Calculated properties

MnRu (space group P-6m2) was studied in r²SCAN, where its volumetric mass density equals 9.56 g/cm3, its decomposition energy ΔE_d (compound minus competing phases) equals 92 meV/atom, its cohesive energy E_c equals 4.79 eV/atom and its total DOS at the Fermi energy equals 0.77 per eV per atom. Within r²SCAN, Co12Rh3Pt (space group Im-3m) is found to have a volumetric mass density of 10.50 g/cm3, a decomposition energy ΔE_d (compound minus competing phases) of 23 meV/atom, a cohesive energy E_c of 4.94 eV/atom and a total DOS at the Fermi energy of 0.75 per eV per atom. Within r²SCAN, IrBiBa2O6 (space group Fm-3m) is found to have a volumetric mass density of 8.35 g/cm3. Within r²SCAN, amorphous Zr59Ni41 (remark: a learned potential made the glass) is found to have a gravimetric density of 7.289 g/cm3, a mean coordination number (MCN) of 12.213, a mean bond distance of 2.937 angstrom and a formation energy per atom (E_form) of -0.248 eV/atom. amorphous Sn0.57Ga0.34In0.09O1.785 was studied in r²SCAN+rVV10 (remark: a learned potential made the glass), where its gravimetric density equals 6.240 g/cm3, its Young's modulus of elasticity equals 128.270 GPa, its average cation coordination equals 5.450, its mean bond distance equals 2.027 angstrom and its formation energy per atom (E_form) equals -1.831 eV/atom. amorphous In0.66Al0.2Zn0.14O1.43 was studied in r²SCAN+rVV10 (remark: a learned potential made the glass), where its gravimetric density equals 6.145 g/cm3, its Young's modulus of elasticity equals 111.219 GPa, its average cation coordination equals 5.291, its mean bond distance equals 2.083 angstrom and its formation energy per atom (E_form) equals -2.040 eV/atom. Within r²SCAN, PtZn7Ni (space group Fmm2) is found to have a volumetric mass density of 9.714 g/cm3, a mean nearest-neighbour (NN) spacing of 2.593 angstrom, a unit cell dimension a of 3.786 angstrom, a b-axis lattice constant of 11.31 angstrom, a c of 11.36 angstrom and a Ni-site bond length averaged over the 12 nearest neighbours of 2.641 angstrom. Within a learned potential, amorphous SiAlLaOxNy (Si:Al:La = 58:25:17, O:N = 61:39) is found to have a specific mass of 3.557 g/cm3, an atomic density (N) of 77.052 atoms/nm³ and a mean coordination of the cations of 4.580. Within r²SCAN, ordered Ba3Sb0.5P1.5 (space group P2_1/m) is found to have a volumetric mass density of 4.26 g/cm3, a decomposition energy ΔE_d (compound minus competing phases) of 3 meV/atom and a cohesive energy E_c of 3.75 eV/atom. Within r²SCAN+rVV10, Y3PrS6 (space group P2_1/m) is found to have a volumetric mass density of 4.21 g/cm3 and a decomposition energy ΔE_d (compound minus competing phases) of -9 meV/atom. Within r²SCAN, Mo2VTaB4 (space group Amm2) is found to have a volumetric mass density of 9.48 g/cm3, a decomposition energy ΔE_d (compound minus competing phases) of 12 meV/atom, a cohesive energy E_c of 6.79 eV/atom and a total DOS at the Fermi energy of 0.44 per eV per atom. Within r²SCAN+rVV10, amorphous Ta0.72Al0.28O2.22 (remark: a learned potential made the glass) is found to have a specific mass of 6.46 g/cm3. Within r²SCAN+rVV10, Na2AuHgSbTe (space group P-6m2) is found to have a volumetric mass density of 7.11 g/cm3, a decomposition energy ΔE_d (compound minus competing phases) of 148 meV/atom, a cohesive energy E_c of 2.44 eV/atom and a total DOS at the Fermi energy of 0.04 per eV per atom. Within r²SCAN+rVV10, orthorhombic SiAs2 (space group Pbam) is found to have a volumetric mass density of 4.23 g/cm3, a decomposition energy ΔE_d (compound minus competing phases) of -29 meV/atom and a cohesive energy E_c of 3.75 eV/atom. In the lab, it shows a density of 4.3 g/cm³. amorphous Si84Ti16 oxide was studied in r²SCAN+rVV10 (remark: a learned potential made the glass), where its gravimetric density equals 2.377 g/cm3, its Young's modulus of elasticity equals 61.870 GPa, its average cation coordination equals 4.035, its mean bond distance equals 1.652 angstrom and its formation energy per atom (E_form) equals -3.011 eV/atom. Co2BaN2 (space group I4/mcm) was studied in r²SCAN+rVV10, where its volumetric mass density equals 5.82 g/cm3, its decomposition energy ΔE_d (compound minus competing phases) equals 54 meV/atom, its cohesive energy E_c equals 4.76 eV/atom and its total DOS at the Fermi energy equals 0.21 per eV per atom.